First-principles data

1. AlFe2La (space group #51): r2SCAN states at the Fermi level per eV per atom of its element (La 5d) 0.63, states at the Fermi level per eV per atom of its element (La 4f) 0.073, states at the Fermi level per eV per atom of its element (Fe 3d) 0.52, states at the Fermi level per eV per atom of its element (Al 3p) 0.29
2. AlZn11Mg (space group #12): r2SCAN states at the Fermi level per eV per atom of its element (Zn 3d) 0.007, states at the Fermi level per eV per atom of its element (Al 3p) 0.28